DFT results

Q: What does PBEsol+D3(BJ) give for KCl₂ in I4/mmm, tetragonal?
A: The volume of the unit cell (12 atoms) is 333.2 Å³.

Q: What does r2SCAN+rVV10 give for Na₂CeScSe₄ in P2/m, monoclinic?
A: The volume of the unit cell (Z = 1) is 200.6 Å³ and the volume per atom is 25.08 Å³.

Task: estimate the r2SCAN result for Hf₄TiC₂N₃ in R3m, rhombohedral.
Answer: volume of the unit cell (hexagonal axes) 347.3 Å³, number of formula units Z 3 and volume per atom 11.58 Å³

Q: What does HSE06 give for Cs2PdH2 in Pnnm?
A: The volume of the unit cell is 334.7 Å³, the number of formula units Z is 2 and the volume per atom is 33.47 Å³.

Q: What does PET-OMat-S (machine-learned potential) give for NbAg₃Zn₂ in P4/mmm, tetragonal?
A: The volume of the unit cell is 100.0 Å³ and the number of atoms in the cell is 6.

Q: What does r2SCAN+rVV10 give for Sr₃TlBi₂ in Immm, orthorhombic?
A: The volume of the unit cell (12 atoms) is 430.9 Å³.

Task: estimate the PBEsol result for M'-YTaO₄.
Answer: volume of the unit cell (12 atoms) 145.1 Å³

Q: What does r2SCAN give for BaSrDySbO₆ in F4̄3m, cubic?
A: The volume of the unit cell is 588.0 Å³, the number of formula units Z is 4 and the volume per atom is 14.70 Å³.

Q: What does PBE give for D022 VNi3 in I4/mmm?
A: The volume of the unit cell (8 atoms) is 89.84 Å³.

Task: estimate the PBEsol result for chalcopyrite CdSiAs₂ in I4̄2d, tetragonal.
Answer: volume of the unit cell 380.7 Å³ and number of formula units Z 4

Task: estimate the r2SCAN result for In2B3Sb5 in R3m.
Answer: volume of the unit cell (hexagonal axes, Z = 3) 726.5 Å³

Task: estimate the rigid-ion Morse (force field) result for Ba₂TiSnO₆ in P4/mmm, tetragonal.
Answer: volume of the unit cell 134.2 Å³ and number of atoms in the cell 10